DFT results

| compound | symmetry | system | theory | remark | magnetic moment per atom [μB per atom] |
|---|---|---|---|---|---|
| Sr2Ca6Mn7FeO24 | Amm2 | - | r2SCAN+U | - | 0.2 |
| GdOs2CP | Cmcm, orthorhombic | - | r²SCAN | - | 0.0 |
| ZrRuRhAl | P4/nmm, tetragonal | - | r²SCAN | - | 0.0 |
| Ca3MgHf2Zr2O12 | P42/n | - | r²SCAN | - | 0.0 |
| Hf4CoRh3 | I4/mmm, tetragonal | - | r²SCAN | - | 0.0 |
| InAl2Cl8 | C2/m, monoclinic | - | r2SCAN+rVV10 | - | 0.0 |
| Sr4FeSbO8 | Cmmm, orthorhombic | - | r2SCAN+U | - | 0.0 |
| CoNiAl2 | P4/mmm | on the lattice of CoNiZn2 | r2SCAN+SOC | - | 0.2 |
| CsPdPaSe3 | P21/m, monoclinic | - | r2SCAN+rVV10 | - | 0.0 |
| La6MnBi2 | P-62m | - | r2SCAN+rVV10 | - | 0.2 |
| Au2CrO2 | P-3m1 | on the lattice of Ag2CrO2 | HSE | - | 0.6 |
| MnAl2Te4 | I-42m, tetragonal | shear strain of +2.25% between the [001] and [110] directions | HSE | - | 0.0 |
| N2Se2SCl | Pbca, orthorhombic | - | HSE06+D3 | - | 0.0 |
| Ce3FeSn | Pm-3m, cubic | - | MVS | - | 0.4 |
| Nd5Mg | R32 | - | r2SCAN+rVV10 | 4f moments left out | 0.0 |
| FePtNi14 | Amm2, orthorhombic | (100) biaxial strain, ε = -1.5% | HSE | - | 0.9 |